First-principles data

Re2RuO6 (Pbcn), double counting: following, bands: r2scan, kelvin: 600 by r²SCAN+DMFT at 600 K, paramagnetic → effective mass enhancement from dynamical mean-field theory 1.02, linear specific-heat coefficient γ (DMFT, per f.u.) 3.7 mJ/(mol K²), largest long-time local moment (z component, paramagnetic DMFT) 0.05 Bohr magnetons, maximum instantaneous local moment along a single axis (DMFT) 1.32 Bohr magnetons
Pm3Nb2N6 (I4/mmm) by PBEsol+DMFT at 600 K, paramagnetic (remark: 4f moments left out; 4f levels left out) → effective mass enhancement from dynamical mean-field theory 1.03, linear specific-heat coefficient γ (DMFT, per f.u.) 3.4 mJ/(mol K²), equal-time local moment from DMFT 1.525 Bohr magnetons, long-time local moment from DMFT 0.06 Bohr magnetons, DMFT spectral gap in the paramagnetic state 0.0 eV